Calculated properties

MnIr₂Sn₄ in R3̄m, No. 166 | BEEF-vdW (remark: not the ground state) | cell volume V (hexagonal axes) 426.5 Å³ | number of formula units Z 3
Rb₃Au₃Bi₂ in R3̄m, No. 166 | r²SCAN | cell volume V (hexagonal axes, 24 atoms) 828.2 Å³
Ag₆InSi in P4/mmm, No. 123 | GGA-PBE | cell volume V (8 atoms) 145.3 Å³
LiGa₃As₂Se₂ in P4̄m2, No. 115 | r2SCAN+rVV10 | cell volume V 181.4 Å³ | number of formula units Z 1 | volume per atom 22.68 Å³
Bi₃GeS₆ in Cmc2₁, No. 36 | r2SCAN+rVV10 | cell volume V (Z = 4) 1001 Å³ | volume per atom 25.02 Å³
Y₃GaAlN₅ in R3m, No. 160 | PBEsol0+SOC | cell volume V (hexagonal axes, 30 atoms) 444.9 Å³
GeAs2Se4 in R-3m | vdW-DF-cx | cell volume V (hexagonal axes, 21 atoms) 467.2 Å³
InB4N2Sb3 in R3m | r2SCAN+rVV10 | cell volume V (hexagonal axes, Z = 3) 456.8 Å³ | volume per atom 15.23 Å³
AgCr(PO4)2 in P-1 | r2SCAN+U | cell volume V (12 atoms) 146.6 Å³
Cs₂Pb₂BrCl₅ in Cm, No. 8 | DFT-LDA | cell volume V 623.4 Å³ | number of atoms in the cell 20
chalcopyrite ZnGeAs₂ | HSE | cell volume V 364.3 Å³ | number of formula units Z 4 | volume per atom 22.77 Å³
NdThGeP in I4̄m2, No. 119 | r2SCAN+rVV10 | cell volume V (Z = 4) 425.9 Å³ | volume per atom 26.62 Å³
Fe₂NiNO in I4mm, No. 107 | PET-OMat-S (machine-learned potential) (remark: doubtful: it relaxed to a cell whose proportions differ from the given one's by over 8%) | cell volume V (10 atoms) 114.2 Å³
NiGe₂ in I4/mmm, No. 139 | SevenNet-0 (machine-learned potential) | cell volume V 92.48 Å³ | number of formula units Z 2
AcBeSi in I4₁md, No. 109 | GGA-PBEsol | cell volume V 257.5 Å³ | number of atoms in the cell 12 | volume per atom 21.46 Å³
KLuHgF6 in P-6 | r²SCAN | cell volume V (9 atoms) 117.1 Å³